PRuSrZn (P4/nmm) | r²SCAN | energy above the ground-state hull 105 meV per atom | cohesive energy E$_c$ 3.91 eV atom⁻¹ | electronic density of states at the Fermi level N(E$_F$) 0.44 per eV per atom | bare electronic specific heat coefficient γ 4.20 mJ/(mol K²) | D$_{calc}$ 5.35 g cm⁻³
S$_3$TiV (P2$_1$/m) | r²SCAN | energy above the ground-state hull 52 meV per atom | cohesive energy E$_c$ 5.06 eV atom⁻¹ | electronic density of states at the Fermi level N(E$_F$) 0.25 per eV per atom | bare electronic specific heat coefficient γ 2.95 mJ/(mol K²) | D$_{calc}$ 3.69 g cm⁻³
Na$_3$PaSe$_6$Zr$_2$ (P$\bar{1}$) | r²SCAN | energy above the ground-state hull 44 meV per atom | cohesive energy E$_c$ 4.55 eV atom⁻¹ | electronic density of states at the Fermi level N(E$_F$) 0.24 per eV per atom | bare electronic specific heat coefficient γ 6.7 mJ/(mol K²) | D$_{calc}$ 5.56 g cm⁻³ | formation energy with SOC -1.536 eV atom⁻¹
an amorphous solid of 10.0% As, 30.0% Cu, 6.0% Se, 54.0% Te by atoms | r²SCAN+rVV10 (remark: a learned potential made the glass) | S$_{vib}$ at room temperature 5.45 k_B per atom | zero point energy E$_{ZP}$ 20.6 meV per atom
AsSe$_3$Ti$_3$ (P6$_3$/m) | r²SCAN | energy above the ground-state hull 0.0 meV per atom | cohesive energy E$_c$ 4.78 eV atom⁻¹ | electronic density of states at the Fermi level N(E$_F$) 0.41 per eV per atom | bare electronic specific heat coefficient γ 6.72 mJ/(mol K²) | D$_{calc}$ 4.91 g cm⁻³
AgO$_2$Pd (Pmmm) | PBEsol+DMFT | electronic specific heat coefficient 4.572 mJ/(mol K²)
FNTi (Pmmn) | r²SCAN+rVV10 | phonon entropy at 50 K 2.7 J/(mol K) | phonon entropy at 100 K 11.4 J/(mol K) | phonon entropy at 200 K 33.6 J/(mol K) | phonon entropy at 298 K 53.7 J/(mol K) | phonon entropy at 600 K 98.1 J/(mol K) | phonon entropy at 1000 K 134.4 J/(mol K)
Ag8Zn3Ga2 (C2/m) | r²SCAN | energy above the ground-state hull 81 meV per atom | cohesive energy E$_c$ 2.50 eV atom⁻¹ | electronic density of states at the Fermi level N(E$_F$) 0.26 per eV per atom | bare electronic specific heat coefficient γ 8.1 mJ/(mol K²) | D$_{calc}$ 8.81 g cm⁻³
MnCo3B4 (Pm) | r²SCAN | energy above the ground-state hull 56 meV per atom | cohesive energy E$_c$ 5.55 eV atom⁻¹ | electronic density of states at the Fermi level N(E$_F$) 0.44 per eV per atom | bare electronic specific heat coefficient γ 8.32 mJ/(mol K²) | D$_{calc}$ 7.30 g cm⁻³
MgO$_6$Sr$_2$Ta (Fm$\bar{3}$m) | r²SCAN | energy above the ground-state hull 87 meV per atom | cohesive energy E$_c$ 6.04 eV atom⁻¹ | electronic density of states at the Fermi level N(E$_F$) 0.33 per eV per atom | bare electronic specific heat coefficient γ 7.8 mJ/(mol K²) | D$_{calc}$ 6.17 g cm⁻³ | formation energy with SOC -3.012 eV atom⁻¹
As$_4$Ca$_2$MnRh$_3$ (P$\bar{4}$m2) | r²SCAN | energy above the ground-state hull 89 meV per atom | cohesive energy E$_c$ 4.32 eV atom⁻¹ | electronic density of states at the Fermi level N(E$_F$) 0.60 per eV per atom | bare electronic specific heat coefficient γ 14.0 mJ/(mol K²) | D$_{calc}$ 6.75 g cm⁻³
Dy$_6$Ni$_2$Sn (Immm) | r²SCAN (remark: 4f levels left out) | energy above the ground-state hull 37 meV per atom | electronic density of states at the Fermi level N(E$_F$) 0.83 per eV per atom | bare electronic specific heat coefficient γ 17.64 mJ/(mol K²) | D$_{calc}$ 8.88 g cm⁻³ | formation energy with SOC -0.435 eV atom⁻¹